1. ZnGaAsPo [P63mc, no. 186]: r2SCAN meta-GGA modulus of rigidity 29 GPa, modulus of elasticity 74 GPa
2. β-Al0.5Ga1.5O3/β-Al0.5In0.25Ga1.25O3 on β-Al0.5In0.25Ga1.25O3(010): a dielectric-dependent hybrid + SOC Ec(β-Al0.5In0.25Ga1.25O3) - Ec(β-Al0.5Ga1.5O3) -0.223 eV, calculated band gap of β-Al0.5Ga1.5O3 5.390 eV, calculated band gap of β-Al0.5In0.25Ga1.25O3 5.135 eV
3. MgAl2O4(110) on trigonal Si3N4(10-10): r2SCAN+rVV10 ideal work of separation (W_sep) 3.14 J m-2, shortest nearest-neighbor distance across the interface 1.62 Å, interfacial dipole shift -1.95 eV
4. Cs3TlAu6S5 (cesium thallium gold sulfide) [P31m, no. 157]: r2SCAN+rVV10 heat of formation -0.61 eV atom⁻¹